Task: estimate the r2SCAN meta-GGA result for TlH2PO3 (space group No. 33) (remark: signs depend on the cell's orientation).
Answer: piezoelectric strain coefficient (d15) -4.7 pC/N, piezoelectric strain coefficient (d24) -10.3 pC/N, piezoelectric strain coefficient (d31) 1.3 pC/N, piezoelectric strain coefficient (d32) 9.2 pC/N and piezoelectric strain coefficient (d33) -5.6 pC/N

Task: estimate the N12 result for RhAsS (space group Pca21).
Answer: theoretical band gap 1.2 eV
When RhAsS (phase not stated) is measured, the band gap is 1.2 eV.

Task: estimate the GGA-PBEsol result for LaC (space group No. 217).
Answer: volume 28 Å³/atom

Q: What does r2SCAN meta-GGA give for HfNb3 (space group No. 71)?
A: The states at the Fermi level per eV per atom of its element (Hf 5d) is 1.05 and the states at the Fermi level per eV per atom of its element (Nb 4d) is 1.26.

Task: estimate the r2SCAN meta-GGA result for NaSr3NbO6 (space group No. 167).
Answer: rms displacement at 298 K (O, c) 0.083 Å and rms displacement at 298 K (O, perpendicular to c) 0.091 Å

Task: estimate the r2SCAN with HSE06 band edges result for substitutional Ni on the Cd site (Ni(Cd)) in CdBeSe2 (space group No. 33) (remark: further charges may be stable).
Answer: zero phonon line (hole capture at charge -1) 1.89 eV, relaxation energy (hole capture at charge -1) 0.20 eV, mean phonon energy (hole capture at charge -1) 45 meV, lower bound on the Huang Rhys factor (hole capture at charge -1) 4.4, classical barrier to nonradiative capture (hole capture at charge -1) 3.66 eV and emission peak if radiative (hole capture at charge -1) 1.70 eV

Task: estimate the DD-RSH-CAM result for interstitial H in Al4(P2S6)3 (space group C2).
Answer: transition level above valence band (+1/-1) 2.19 eV and transition level below conduction band (+1/-1) 1.51 eV

Q: What does PBE0 give for Al on Mg's site next to B on Mg's site in MgO (space group Fm-3m) (remark: Al_Mg–B_Mg can rearrange into a lower defect)?
A: The transition level above valence band (+2/+1) is 5.81 eV.